With r2SCAN+rVV10, we obtain for MgMoTeO6 (P21212) an E_f of -2.05 eV per atom.

Calculations on CaTiSiO₅ (C2/c) with r2SCAN yield an average frequency weighted by the Ca partial VDOS of 199 1/cm, an average frequency weighted by the Ti partial VDOS of 310 1/cm, an average frequency weighted by the Si partial VDOS of 580 1/cm and an average frequency weighted by the O partial VDOS of 476 1/cm.

Calculations on NbCoNiAl (F4̄3m) (P = 1.5 GPa) with r2SCAN yield a lattice parameter along the a axis of 5.947 Å, a crystal density of 7.503 g cm⁻³, an average nearest-neighbor distance of 2.575 Å, a min. Al–1NN distance of 2.575 Å, a longest Al bond length in the first coordination shell of 2.575 Å and a volumetric change of -0.788 %.

With r2SCAN+D3(BJ), we obtain for Cl incorporated on the S sublattice (Cl_S) (site 3 of 5) in Mo₄S₅Se₂Te (P3m1) (1 of 15 replaced) a lattice parameter along the a axis of 3.256 Å, a c-axis length of 25.41 Å, a mean distance between the dopant and its 3 nearest neighbours of 2.526 Å and a change in average atomic volume of 0.621 %.

Calculations on Ti (P6/mmm) (+1.2% uniaxial deformation along [11̄00]) with rSCAN yield a Fermi-surface average of v_F of 2.169 10⁵ m/s.

With r2SCAN, we obtain for Ta₆VMn₅ (Cmmm) a worst-axis resistivity scaling figure of merit ρ_0 × λ of 21.5 ×10⁻¹⁶ Ω m² and a transport spin polarization of -5 %.

With r2SCAN + SOC, we obtain for OsGe2 (C2/m) (remark: The undoped crystal's own electrons and holes change the coefficient by 10 μV/K or more up to 10²⁰ per cm³ at 300 K, up to 10²⁰ at 600 K and up to 10²¹ at 900 K, and the second set's often at heavier doping and lower temperature too. Those values hang on the overlap, and on giving electrons and holes the same relaxation time. HSE06 gives these bands a gap of 0.22 eV) an undoped Seebeck coefficient along the third-best conducting direction at room temperature of -71 uV/K, an undoped Seebeck coefficient along the third-best conducting direction at 600 K of -52 uV/K and an undoped Seebeck coefficient along the third-best conducting direction at 900 K of -40 uV/K.

Calculations on amorphous Ge25Te46Se29 with r2SCAN with HSE06's shift (remark: a learned potential made the glass) yield a refractive index n at λ = 1550 nm of 3.545.